Calculated properties

Within G0W0 from r2SCAN, rhombohedral LiBiS₂ (R3̄m) is found to have a theoretical G₀W₀ quasiparticle band gap of 2.17 eV. Within r2SCAN, Ga3Sn5F19 (I4cm) is found to have an average QTAIM charge of Ga of 2.20 e, an average QTAIM charge of Sn of 1.67 e and an average QTAIM charge of F of -0.79 e. Within LDA, KAlGeO4 (I-4) is found to have a lowest zone-center optical phonon frequency (negative if imaginary) of 116.2 cm^-1. Within r2SCAN+rVV10, the Mössbauer hyperfine parameters of 237Np in rhombohedral Li₈NpTe₆ (R3̄) is found to have a δ_IS (Np, rel. to NpAl₂) of 4 mm/s. Interstitial H in Mg2TeSe (P3m1) was studied in DD-RSH-CAM, where its ε(+/−) − E_v equals 1.87 eV and its E_c − ε(+/−) equals 1.51 eV. Within rVV10, C14H24CoN2O15As4 (C2/c) is found to have a formation energy from the elements of -0.56 eV atom⁻¹. Within r2SCAN with spin–orbit coupling, triclinic C₈H₇N₃O₃S (P1̄) is found to have a valence-band spin splitting of 0.00 meV, an α (VB spin splitting) of 0.00 eV Å, a conduction-band spin splitting of 0.00 meV and a spin-splitting coefficient α for conduction electrons of 0.00 eV Å. Within r2SCAN, rhombohedral YTaN₂ (R3̄m) is found to have a D(E) averaged from about 0.2 eV below to about 0.2 eV above E_F of 0.327 states/eV per atom, a mean magnitude of the group velocity on the Fermi surface of 6.312 10⁵ m/s, an orientationally averaged unscreened plasma frequency of 5.867 eV, an ab-plane unscreened plasma frequency of 6.305 eV, a c-axis unscreened plasma energy of 4.872 eV and a direction-averaged ρλ of 10.62 10⁻¹⁶ Ω m². Rb2Mn3Se4 (Ibam) was studied in r2SCAN+rVV10, where its electron occupation of the 4p subshell per rubidium atom equals 6.0, its Rb 4p-band center vs. VBM (occupied states) equals -10.97 eV, its electron occupation of the 3d subshell per manganese atom equals 5.4, its Mn 3d-band center vs. VBM (occupied states) equals -2.49 eV, its electron occupation of the 4p subshell per selenium atom equals 5.1 and its Se 4p-band center vs. VBM (occupied states) equals -2.32 eV. Within r2SCAN, TaFeRuGa (F-43m) (remark: may be too low, without LO-TO splitting) is found to have an ω_max of 301 cm^-1. Within r2SCAN, LiCu2Si (Fm-3m) is found to have an electron occupation of the 3d subshell per copper atom of 9.8, an occupied Cu 3d band center relative to the Fermi level of -3.70 eV, an electron occupation of the 3p subshell per silicon atom of 3.7 and an occupied Si 3p band center relative to the Fermi level of -3.87 eV. Within r2SCAN, beta-NaTiO(PO₄) is found to have an electron occupation of the 3d subshell per titanium atom of 1.9, a Ti 3d-band center vs. VBM (occupied states) of -2.95 eV, an electron occupation of the 3p subshell per phosphorus atom of 1.0, a P 3p-band center vs. VBM (occupied states) of -4.95 eV, an electron occupation of the 2p subshell per oxygen atom of 5.0 and an O 2p-band center vs. VBM (occupied states) of -2.41 eV.